Calculated properties

CaY2Te3 in P-3m1, no. 164; r2SCAN meta-GGA; near-Fermi-level density of states (DOS, window half-width ≈ 0.2 eV) 0.382 states/eV per atom; Drude plasma energy ħω_p averaged over directions 2.909 eV; in-plane Drude plasma frequency 3.452 eV; c-axis Drude plasma frequency 1.243 eV; directionally averaged resistivity–mean free path product 32.50 10⁻¹⁶ Ω m²; in-plane ρλ product 23.33 10⁻¹⁶ Ω m²
Zr2CoPtCu2Al2 in P-4m2, no. 115; DFT-LDA; near-Fermi-level density of states (DOS, window half-width ≈ 0.2 eV) 0.672 states/eV per atom
SrSn5(010) slab in Immm, no. 71, d_slab = 6.9 Å; DFT (PBEsol) (remark: doubtful); near-Fermi-level density of states (DOS, window half-width ≈ 0.2 eV) 0.639 states/eV per atom
Ti3Ni2Zn in P4/mmm, no. 123, [001], [110] shear strain component = +1.5%; r2SCAN meta-GGA; near-Fermi-level density of states (DOS, window half-width ≈ 0.2 eV) 1.251 states/eV per atom; strain energy per atom 0.541 meV/atom; tangential stress 0.812 GPa
Nb2Ti3Cu4 in P-3m1, on the lattice of Nb2Ti3Mo4; r2SCAN meta-GGA; near-Fermi-level density of states (DOS, window half-width ≈ 0.2 eV) 1.406 states/eV per atom; modulus of rigidity (Hill average) 12.13 GPa; Young's modulus (Voigt–Reuss–Hill average) 34.99 GPa; elastic stiffness c11 128.1 GPa; elastic stiffness c12 95.02 GPa; elastic stiffness c13 77.34 GPa
Ta2MoGa in P4/mmm, no. 123; WC; near-Fermi-level density of states (DOS, window half-width ≈ 0.2 eV) 0.629 states/eV per atom
La3Cu2Zn4 in C2/m, no. 12; DFT (PBEsol); near-Fermi-level density of states (DOS, window half-width ≈ 0.2 eV) 0.766 states/eV per atom
RuRhNiAg in Cmm2, no. 35, in the RuRhNiCu lattice; r2SCAN meta-GGA; near-Fermi-level density of states (DOS, window half-width ≈ 0.2 eV) 1.091 states/eV per atom; average v_F 3.342 10⁵ m/s
HfAuAg in I4mm, no. 107; vdW-DF-C09; near-Fermi-level density of states (DOS, window half-width ≈ 0.2 eV) 0.547 states/eV per atom; average v_F 2.453 10⁵ m/s
Al3MoC4 in R-3m, no. 166; vdW-DF-cx; near-Fermi-level density of states (DOS, window half-width ≈ 0.2 eV) 0.401 states/eV per atom
MnPd5 in Cmmm; r2SCAN meta-GGA; near-Fermi-level density of states (DOS, window half-width ≈ 0.2 eV) 0.791 states/eV per atom; spin polarisation of the electronic states near the Fermi level -15.17 %; highest spin magnetic moment among all atomic sites 4.020 Bohr magnetons
InGa3PSb3 in P3m1, no. 156, -3% uniaxial strain parallel to [1-100]; PBEsol+D3(BJ); near-Fermi-level density of states (DOS, window half-width ≈ 0.2 eV) 0.088 states/eV per atom
Ta5Mo2 in R-3m; DFT-LDA; near-Fermi-level density of states (DOS, window half-width ≈ 0.2 eV) 0.981 states/eV per atom
La2NiSb in Amm2, no. 38, in the Sc2NiSb lattice; DFT-LDA; near-Fermi-level density of states (DOS, window half-width ≈ 0.2 eV) 0.696 states/eV per atom; average v_F 3.844 10⁵ m/s
Ti2GeC in R-3m, no. 166; r2SCAN+D3(BJ)-ATM (remark: doubtful: the average over energy may be far from the value at the Fermi level itself, and can even change the other way); near-Fermi-level density of states (DOS, window half-width ≈ 0.2 eV) 0.506 states/eV per atom; average v_F 4.062 10⁵ m/s
Ti2Mo2Cu in I4/mmm; WC; near-Fermi-level density of states (DOS, window half-width ≈ 0.2 eV) 1.014 states/eV per atom
LiUFe4P4 in Cmmm, no. 65; DFT (PBEsol); near-Fermi-level density of states (DOS, window half-width ≈ 0.2 eV) 0.726 states/eV per atom
MgYSn2 in I4/mmm, no. 139; HSE06 hybrid DFT; near-Fermi-level density of states (DOS, window half-width ≈ 0.2 eV) 0.343 states/eV per atom; average v_F 7.710 10⁵ m/s
Fe3GeO4 in I-42m, no. 121; LDA+U (remark: not the ground state); near-Fermi-level density of states (DOS, window half-width ≈ 0.2 eV) 0.381 states/eV per atom; spin polarisation of the electronic states near the Fermi level -100 %; highest spin magnetic moment among all atomic sites 3.847 Bohr magnetons
Ag4In3Sn3 in P3m1, no. 156; r2SCAN meta-GGA; near-Fermi-level density of states (DOS, window half-width ≈ 0.2 eV) 0.322 states/eV per atom
Ir3Co in I4/mmm, no. 139, +2% uniaxial strain parallel to [001]; HSE06 hybrid DFT; near-Fermi-level density of states (DOS, window half-width ≈ 0.2 eV) 0.551 states/eV per atom; spin polarisation of the electronic states near the Fermi level -14.34 %; highest spin magnetic moment among all atomic sites 2.276 Bohr magnetons
Mo5Sn in Cmmm, no. 65, in the Ta5Sn lattice; r2SCAN+D3(BJ); near-Fermi-level density of states (DOS, window half-width ≈ 0.2 eV) 1.002 states/eV per atom
FeCo2PtN in P4/mmm, no. 123; rMS-RPBEl; near-Fermi-level density of states (DOS, window half-width ≈ 0.2 eV) 0.510 states/eV per atom; spin polarisation of the electronic states near the Fermi level -57.57 %; highest spin magnetic moment among all atomic sites 2.810 Bohr magnetons
Nb2Se3 in P21/m, no. 11, in the Sb2Se3 lattice; DFT-LDA; near-Fermi-level density of states (DOS, window half-width ≈ 0.2 eV) 0.749 states/eV per atom